Simulation summary

## Hg1 S8 Ta4 [P6$_{3}$/mmc]
r2SCAN results
volume of the conventional unit cell (26 atoms): 532.5 Å³
volume per atom: 20.48 Å³